Computed values

compound  symmetry  functional  remark  result
Ti3Au2In  P4/mmm  DFT-PBEsol  doubtful  total spin moment 0.42 μB per formula unit
ZnGaAlAs2S  P3m1  DFT-HSE06  -  total magnetic moment per formula unit 0.00 μB
CuZrF6  I4/m  DFT-HSE06  other calculations of this phase find no net moment  magnetic moment 1.00 μB per formula unit
FeRhIrPt  Pmmm  DFT-r2SCAN  -  magnetic moment per formula unit 0.00 μB
Co3Ni  Pm-3n  DFT-r2SCAN  -  net magnetic moment 6.14 μB per formula unit
Sb4Se5S  P2_1/c  r2SCAN+rVV10  -  total spin moment 0.00 μB/formula unit
SmTlSi  Cmcm  r2SCAN+rVV10  4f moments left out  magnetic moment 0.00 μB/formula unit
YIn2Sn  P4/mmm  DFT-PBEsol  -  magnetic moment 0.00 μB/formula unit
Fe6SnSb  P-6m2  DFT-r2SCAN  -  magnetic moment 16.02 μB per formula unit
Bi2Ir3Te9  Cmcm  DFT-r2SCAN  -  net magnetic moment 0.00 μB per formula unit
Ca2Si5N8  P2_1  DFT-HSE06  -  magnetic moment per formula unit 0.00 μB
Y11PaTa3MoO28  P2  DFT-r2SCAN  -  total magnetic moment 0.00 μB/formula unit